DFT results

Calculations on tetragonal Ag2CuSiSe4 (I-4) with DFT-r2SCAN yield an Ag 4d projected DOS at the Fermi level (states/eV per Ag atom) of 0.51, a Cu 3d projected DOS at the Fermi level (states/eV per Cu atom) of 1.40, a Si 3p projected DOS at the Fermi level (states/eV per Si atom) of 0.051 and a Se 4p projected DOS at the Fermi level (states/eV per Se atom) of 1.26.